DFT results

At the r2SCAN+U level, Rb<sub>2</sub>AgPuBr<sub>6</sub> (space group #14) shows a principal EFG component V<sub>zz</sub> at the Rb site of -1.08 ×10²¹ V/m², an electric field gradient asymmetry η at the rubidium nucleus of 0.76, a modulus of the rubidium nuclear quadrupole coupling e²Qq/h of 3.49 MHz, a highest nuclear quadrupole resonance frequency of rubidium of 1.90 MHz, a principal EFG component V<sub>zz</sub> at the Ag site of -1.67 ×10²¹ V/m² and an electric field gradient asymmetry η at the silver nucleus of 0.53.
According to r2SCAN meta-GGA, Mg<sub>3</sub>Ni<sub>2</sub>Al (space group #227) has a principal EFG component V<sub>zz</sub> at the Mg site of -1.39 ×10²¹ V/m², an electric field gradient asymmetry η at the magnesium nucleus of 0.58, a modulus of the magnesium nuclear quadrupole coupling e²Qq/h of 6.68 MHz, a highest nuclear quadrupole resonance frequency of magnesium of 1.90 MHz, a principal EFG component V<sub>zz</sub> at the Ni site of -2.53 ×10²¹ V/m² and an electric field gradient asymmetry η at the nickel nucleus of 0.00.
According to r2SCAN+U+rVV10, K<sub>2</sub>LiMnCl<sub>5</sub> (space group #36) has a principal EFG component V<sub>zz</sub> at the Li site of 0.098 ×10²¹ V/m², an electric field gradient asymmetry η at the lithium nucleus of 0.89, a modulus of the lithium nuclear quadrupole coupling e²Qq/h of 0.094 MHz, a highest nuclear quadrupole resonance frequency of lithium of 0.053 MHz, a principal EFG component V<sub>zz</sub> at the Mn site of -1.56 ×10²¹ V/m² and an electric field gradient asymmetry η at the manganese nucleus of 0.73.
At the r2SCAN meta-GGA level, Ti<sub>2</sub>NbTe (space group #123) shows a principal EFG component V<sub>zz</sub> at the Ti site of -4.37 ×10²¹ V/m², an electric field gradient asymmetry η at the titanium nucleus of 0.00, a modulus of the titanium nuclear quadrupole coupling e²Qq/h of 26.1 MHz, a highest nuclear quadrupole resonance frequency of titanium of 5.59 MHz, a principal EFG component V<sub>zz</sub> at the Nb site of 15.6 ×10²¹ V/m² and an electric field gradient asymmetry η at the niobium nucleus of 0.00.
According to r2SCAN meta-GGA, SrPtF<sub>6</sub> (space group #148) has a principal EFG component V<sub>zz</sub> at the Sr site of -0.92 ×10²¹ V/m², an electric field gradient asymmetry η at the strontium nucleus of 0.00, a modulus of the strontium nuclear quadrupole coupling e²Qq/h of 6.76 MHz, a highest nuclear quadrupole resonance frequency of strontium of 1.13 MHz, a principal EFG component V<sub>zz</sub> at the F site of 21.2 ×10²¹ V/m² and an electric field gradient asymmetry η at the fluorine nucleus of 0.06.
According to r2SCAN meta-GGA, BaIrSi2 (space group R-3m) has a principal EFG component V<sub>zz</sub> at the Ba site of -5.84 ×10²¹ V/m², an electric field gradient asymmetry η at the barium nucleus of 0.00, a modulus of the barium nuclear quadrupole coupling e²Qq/h of 33.3 MHz, a highest nuclear quadrupole resonance frequency of barium of 16.7 MHz, a principal EFG component V<sub>zz</sub> at the Si site of 2.69 ×10²¹ V/m² and an electric field gradient asymmetry η at the silicon nucleus of 0.00.
At the r2SCAN+U level, CoGaCrO4 (space group P4122) shows a principal EFG component V<sub>zz</sub> at the Co site of 0.049 ×10²¹ V/m², an electric field gradient asymmetry η at the cobalt nucleus of 0.49, a modulus of the cobalt nuclear quadrupole coupling e²Qq/h of 0.497 MHz, a highest nuclear quadrupole resonance frequency of cobalt of 0.104 MHz, a principal EFG component V<sub>zz</sub> at the Ga site of -1.98 ×10²¹ V/m² and an electric field gradient asymmetry η at the gallium nucleus of 0.01.
According to r2SCAN meta-GGA, VFeCoIr (space group #47) has a principal EFG component V<sub>zz</sub> at the Co site of 2.55 ×10²¹ V/m², an electric field gradient asymmetry η at the cobalt nucleus of 0.29, a modulus of the cobalt nuclear quadrupole coupling e²Qq/h of 25.9 MHz and a highest nuclear quadrupole resonance frequency of cobalt of 5.50 MHz.
According to r2SCAN meta-GGA, KBa<sub>4</sub>Ti<sub>5</sub>O<sub>14</sub>F (space group #123) has a principal EFG component V<sub>zz</sub> at the K site of -1.07 ×10²¹ V/m², an electric field gradient asymmetry η at the potassium nucleus of 0.00, a modulus of the potassium nuclear quadrupole coupling e²Qq/h of 1.56 MHz, a highest nuclear quadrupole resonance frequency of potassium of 0.779 MHz, a principal EFG component V<sub>zz</sub> at the F site of 8.11 ×10²¹ V/m² and an electric field gradient asymmetry η at the fluorine nucleus of 0.00.
At the r2SCAN+rVV10 level, K<sub>3</sub>CeU<sub>3</sub>Se<sub>8</sub> (space group #166) shows a principal EFG component V<sub>zz</sub> at the K site of -1.08 ×10²¹ V/m², an electric field gradient asymmetry η at the potassium nucleus of 0.68, a modulus of the potassium nuclear quadrupole coupling e²Qq/h of 1.58 MHz and a highest nuclear quadrupole resonance frequency of potassium of 0.847 MHz.
According to r2SCAN+rVV10, Sr2TeS (space group P63/mmc) has a principal EFG component V<sub>zz</sub> at the Sr site of -0.28 ×10²¹ V/m², an electric field gradient asymmetry η at the strontium nucleus of 0.00, a modulus of the strontium nuclear quadrupole coupling e²Qq/h of 2.07 MHz, a highest nuclear quadrupole resonance frequency of strontium of 0.344 MHz, a principal EFG component V<sub>zz</sub> at the Te site of 7.96 ×10²¹ V/m² and an electric field gradient asymmetry η at the tellurium nucleus of 0.00.
According to r2SCAN+rVV10, Cs<sub>2</sub>NaSb (space group #194) has a principal EFG component V<sub>zz</sub> at the Cs site of -2.44 ×10²¹ V/m², an electric field gradient asymmetry η at the cesium nucleus of 0.00, a modulus of the cesium nuclear quadrupole coupling e²Qq/h of 0.203 MHz, a highest nuclear quadrupole resonance frequency of cesium of 0.043 MHz, a principal EFG component V<sub>zz</sub> at the Na site of 1.73 ×10²¹ V/m² and an electric field gradient asymmetry η at the sodium nucleus of 0.00.